## Cl8 Hg1 Mn2 Tl1 (space group P-1, no. 2)
r2SCAN+U+rVV10 shifted to the HSE06 gap results
calculated onset–gap separation (E$_{onset}$ − E$_{gap}$): 0.05 eV
energy at which direct absorption first reaches 10 per micrometre: 0.58 eV
optical absorption coefficient for vertical transitions at a wavelength of 589 nm: 6.6 per μm
ideal solar cell efficiency for a 0.5 μm thick absorber with direct absorption only: 12.1 %

## Sc2PoS2 (space group Immm)
r2SCAN shifted to the HSE06 gap + SOC results
calculated onset–gap separation (E$_{onset}$ − E$_{gap}$): 0.73 eV
energy at which direct absorption first reaches 10 per micrometre: 1.75 eV
optical absorption coefficient for vertical transitions at a wavelength of 589 nm: 34 per μm
ideal solar cell efficiency for a 0.5 μm thick absorber with direct absorption only: 13.3 %

## Bi3AlTe6 (space group Cmc21)
r2SCAN shifted to the HSE06 gap + SOC results
calculated onset–gap separation (E$_{onset}$ − E$_{gap}$): 0.16 eV
energy at which direct absorption first reaches 10 per micrometre: 0.80 eV
optical absorption coefficient for vertical transitions at a wavelength of 589 nm: 62 per μm
ideal solar cell efficiency for a 0.5 μm thick absorber with direct absorption only: 10.3 %

## Rb3Bi3US8 (space group R-3m)
r2SCAN+rVV10 shifted to the HSE06 gap results
calculated onset–gap separation (E$_{onset}$ − E$_{gap}$): 0.77 eV
energy at which direct absorption first reaches 10 per micrometre: 4.18 eV
optical absorption coefficient for vertical transitions at a wavelength of 589 nm: 0.00 per μm
ideal solar cell efficiency for a 0.5 μm thick absorber with direct absorption only: 4.2 %

## Bi2 Cs2 Li1 Lu1 (space group Ibam, no. 72)
r2SCAN+rVV10 shifted to the HSE06 gap results
calculated onset–gap separation (E$_{onset}$ − E$_{gap}$): 0.68 eV
energy at which direct absorption first reaches 10 per micrometre: 2.36 eV
optical absorption coefficient for vertical transitions at a wavelength of 589 nm: 1.1 per μm
ideal solar cell efficiency for a 0.5 μm thick absorber with direct absorption only: 16.6 %

## Cu1 Sm1 Sr1 Te3 (space group Cmcm, no. 63)
r2SCAN+rVV10 shifted to the HSE06 gap results
remark: 4f levels left out
calculated onset–gap separation (E$_{onset}$ − E$_{gap}$): 0.49 eV
energy at which direct absorption first reaches 10 per micrometre: 2.78 eV
optical absorption coefficient for vertical transitions at a wavelength of 589 nm: 3.6 per μm
ideal solar cell efficiency for a 0.5 μm thick absorber with direct absorption only: 18.0 %

## Cr1 Rb3 Sc2 Te6 (space group C2/m, no. 12)
r2SCAN+rVV10 shifted to the HSE06 gap results
calculated onset–gap separation (E$_{onset}$ − E$_{gap}$): 0.20 eV
energy at which direct absorption first reaches 10 per micrometre: 2.16 eV
optical absorption coefficient for vertical transitions at a wavelength of 589 nm: 6.9 per μm
ideal solar cell efficiency for a 0.5 μm thick absorber with direct absorption only: 27.4 %

## Au1 Na2 Rb3 Sb2 (space group R-3m, no. 166)
r2SCAN+rVV10 shifted to the HSE06 gap results
calculated onset–gap separation (E$_{onset}$ − E$_{gap}$): 0.60 eV
energy at which direct absorption first reaches 10 per micrometre: 2.25 eV
optical absorption coefficient for vertical transitions at a wavelength of 589 nm: 2.6 per μm
ideal solar cell efficiency for a 0.5 μm thick absorber with direct absorption only: 14.8 %

## Ba2 F8 In1 (space group C2/m, no. 12)
r2SCAN shifted to the HSE06 gap results
calculated onset–gap separation (E$_{onset}$ − E$_{gap}$): 0.05 eV
energy at which direct absorption first reaches 10 per micrometre: 2.12 eV
optical absorption coefficient for vertical transitions at a wavelength of 589 nm: 8.3 per μm
ideal solar cell efficiency for a 0.5 μm thick absorber with direct absorption only: 22.5 %

## Mg1 O6 Pu1 Tl1 (space group P4$_2$nm, no. 102)
r2SCAN shifted to the HSE06 gap results
calculated onset–gap separation (E$_{onset}$ − E$_{gap}$): 0.16 eV
energy at which direct absorption first reaches 10 per micrometre: 3.01 eV
optical absorption coefficient for vertical transitions at a wavelength of 589 nm: 0.00 per μm
ideal solar cell efficiency for a 0.5 μm thick absorber with direct absorption only: 11.7 %

## Al1 Bi1 Se5 Sr2 (space group Cmc2$_1$, no. 36)
r2SCAN shifted to the HSE06 gap + SOC results
calculated onset–gap separation (E$_{onset}$ − E$_{gap}$): 0.22 eV
energy at which direct absorption first reaches 10 per micrometre: 2.24 eV
optical absorption coefficient for vertical transitions at a wavelength of 589 nm: 4.6 per μm
ideal solar cell efficiency for a 0.5 μm thick absorber with direct absorption only: 19.2 %

## La3 Rb4 Sc1 Se8 (space group R-3m, no. 166)
r2SCAN+rVV10 shifted to the HSE06 gap results
calculated onset–gap separation (E$_{onset}$ − E$_{gap}$): 0.35 eV
energy at which direct absorption first reaches 10 per micrometre: 3.25 eV
optical absorption coefficient for vertical transitions at a wavelength of 589 nm: 0.00 per μm
ideal solar cell efficiency for a 0.5 μm thick absorber with direct absorption only: 4.6 %

## Br12 Cs4 In1 Sb1 (space group P4/mmm, no. 123)
r2SCAN+rVV10 shifted to the HSE06 gap results
calculated onset–gap separation (E$_{onset}$ − E$_{gap}$): 0.35 eV
energy at which direct absorption first reaches 10 per micrometre: 1.83 eV
optical absorption coefficient for vertical transitions at a wavelength of 589 nm: 8.7 per μm
ideal solar cell efficiency for a 0.5 μm thick absorber with direct absorption only: 21.2 %

## Bi3 Cr1 O7 (space group C222$_1$, no. 20)
r2SCAN+U shifted to the HSE06 gap results
calculated onset–gap separation (E$_{onset}$ − E$_{gap}$): 0.02 eV
energy at which direct absorption first reaches 10 per micrometre: 0.90 eV
optical absorption coefficient for vertical transitions at a wavelength of 589 nm: 19 per μm
ideal solar cell efficiency for a 0.5 μm thick absorber with direct absorption only: 20.3 %

## O8 Se2 Ti3 Y3 (space group P2$_1$/m, no. 11)
r2SCAN+U shifted to the HSE06 gap results
calculated onset–gap separation (E$_{onset}$ − E$_{gap}$): 0.52 eV
energy at which direct absorption first reaches 10 per micrometre: 3.80 eV
optical absorption coefficient for vertical transitions at a wavelength of 589 nm: 0.39 per μm
ideal solar cell efficiency for a 0.5 μm thick absorber with direct absorption only: 16.7 %

## Cu4BrCl5 (space group Pmmn)
r2SCAN shifted to the HSE06 gap results
calculated onset–gap separation (E$_{onset}$ − E$_{gap}$): 0.09 eV
energy at which direct absorption first reaches 10 per micrometre: 0.41 eV
optical absorption coefficient for vertical transitions at a wavelength of 589 nm: 7.5 per μm
ideal solar cell efficiency for a 0.5 μm thick absorber with direct absorption only: 4.6 %